Task: estimate the r2SCAN result for CoB (space group Pnma).
Answer: average net Bader charge per Co atom 0.23 e and average net Bader charge per B atom -0.23 e

Q: What does r2SCAN give for B1 P1 Ta2 (space group No. 194)?
A: The cell volume per atom is 14.0 A^3/atom.

Q: What does r2SCAN give for Be1 H5 Li1 Mg1 (space group No. 15)?
A: The hole effective mass at 14° from the a axis is 0.73 m_e, the hole mass 14° off the ab-plane normal is 1.8 m_e and the m*h,b is 1.8 m_e.

Q: What does r2SCAN give for Al9 Ca1 Pd2 (space group No. 141)?
A: The electronic density of states at the Fermi level N(EF) is 0.34 per eV per atom.

Q: What does r2SCAN+U+rVV10 give for Cl6 Cu2 Np1 (space group No. 14)?
A: The average volume of copper atoms by Bader partitioning is 14.5 Å^3, the average volume of neptunium atoms by Bader partitioning is 18.3 Å^3 and the average volume of chlorine atoms by Bader partitioning is 28.2 Å^3.

Q: What does r2SCAN give for Au2 Ga1 Mg5 (space group No. 55)?
A: The average net Bader charge per Mg atom is 1.53 e, the average net Bader charge per Au atom is -2.70 e and the average net Bader charge per Ga atom is -2.26 e.

Q: What does r2SCAN give for B2 Ir3 Pr1 (space group No. 191)?
A: The electron occupation of the 5d subshell per praseodymium atom is 2.2, the praseodymium 5d band centre (filled states only, Fermi level at zero) is -3.35 eV, the electron occupation of the 5d subshell per iridium atom is 7.8, the iridium 5d band centre (filled states only, Fermi level at zero) is -3.67 eV, the electron occupation of the 2p subshell per boron atom is 2.5 and the boron 2p band centre (filled states only, Fermi level at zero) is -4.97 eV.

Task: estimate the r2SCAN+rVV10 result for ordered W₀.₅Mo₀.₅S₂ (space group No. 164).
Answer: formation energy from the elements -0.95 eV per atom

Task: estimate the r2SCAN+rVV10 result for Cr1 Nb1 Se5 (space group No. 11).
Answer: cell volume per atom 21.6 A^3/atom

Task: estimate the r2SCAN result for Cu2 Ir1 Sr1 (space group No. 160).
Answer: electron occupation of the 5d subshell per iridium atom 8.6, iridium 5d band centre (filled states only, Fermi level at zero) -2.28 eV, electron occupation of the 3d subshell per copper atom 9.7 and copper 3d band centre (filled states only, Fermi level at zero) -3.01 eV

Q: What does r2SCAN+rVV10 give for Ag1 Al1 Cl6 Fr2 (space group No. 225)?
A: The electron effective mass mn* (density of states) is 0.34 m_e, the effective conduction band density of states (300 K) is 4.9e+18 per cm³, the E_CB2 − E_CB1 is 3.35 eV, the hole effective mass mh* is 1.9 m_e, the density of states effective mass of holes is 8.6 m_e and the 300 K effective density of valence-band states NV is 6.4e+20 per cm³.

Q: What does r2SCAN give for a TaV₂/AlGaN₂(000-1) Schottky contact?
A: The interface energy E_int is 0.06 J m⁻².

Task: estimate the r2SCAN result for U3B2C4 (space group Immm).
Answer: E above hull 0.0 meV per atom, cohesive energy of the solid 7.02 eV per atom, theoretical density 11.84 g/cm3 and spin-orbit-corrected formation energy per atom -0.495 eV per atom

Q: What does r2SCAN give for Ni3 Pb2 S2 (space group No. 166)?
A: The resistivity–mean free path product along the worst axis is 41.8 ×10⁻¹⁶ Ω m².

Task: estimate the r2SCAN+rVV10 result for La3 N1 Sn1 (space group No. 194).
Answer: net magnetic moment μ 0.25 μB/atom

Task: estimate the r2SCAN result for In1 Nb3 Ti1 (space group No. 12).
Answer: electron occupation of the 5p subshell per indium atom 2.3 and indium 5p band centre (filled states only, Fermi level at zero) -2.91 eV

Q: What does r2SCAN give for L12 NbRh₃ (1 1 0) (NbRh termination above 2 Rh)?
A: The WF is 3.97 eV.

Task: estimate the r2SCAN result for Cu1 La1 S1 Se2 Sn1 (space group No. 63).
Answer: theoretical density 5.73 g/cm3

Q: What does PBEsol give for Fe2PdNi5 (space group Pbam) (-1% biaxial strain in the (001) plane)?
A: The net magnetic moment μ is 1.17 μB/atom.

Q: What does r2SCAN give for TiMnSi (space group Pnma)?
A: The plasma frequency ωp is 0.90 eV, the Fermi velocity vF (rms) is 1.51 ×10⁵ m/s, the electrical resistivity times electron MFP is 101 ×10⁻¹⁶ Ω m², the lowest free-carrier plasma energy is 0.85 eV, the maximum plasma frequency is 0.94 eV and the electrical resistivity times electron mean free path (ρ·λ) for transport along the best axis is 91.6 ×10⁻¹⁶ Ω m².

Task: estimate the r2SCAN+rVV10 result for Na3Sc2PaTe6 (space group C2/m).
Answer: D(EF) with spin-orbit interaction 0.58 per eV per atom

Q: What does r2SCAN give for Ni2 Ta1 Zr1 (space group No. 38)?
A: The elastic stiffness C11 is 269 GPa, the elastic stiffness C12 is 159 GPa, the elastic stiffness C13 is 145 GPa, the elastic stiffness C22 is 242 GPa, the elastic stiffness C23 is 121 GPa and the elastic stiffness C33 is 273 GPa.

Task: estimate the r2SCAN result for Al1 Sb1 Te3 (1 0 0) (space group No. 2) (8.1 Å film).
Answer: valence band maximum below the vacuum level 5.46 eV

Q: What does r2SCAN give for Ca1 O2 (space group No. 15) (-4.5% biaxial strain in the (001) plane)?
A: The lowest ω_opt(Γ) (< 0 if imaginary) is 178.5 cm-1, the κl,avg (300 K) is 18.60 W/(m·K) and the average lattice thermal conductivity of the isotopically pure crystal at 300 K is 18.87 W/(m·K).